Calculated properties

r2SCAN+rVV10 predicts that AgSO₄·H₂O (P-1) has a vibrational entropy (50 K) of 17.1 J/(mol K), a vibrational entropy (100 K) of 48.6 J/(mol K), a vibrational entropy (200 K) of 105.3 J/(mol K), a vibrational entropy (298 K) of 152.1 J/(mol K), a vibrational entropy (600 K) of 260.1 J/(mol K) and a vibrational entropy (1000 K) of 356.4 J/(mol K).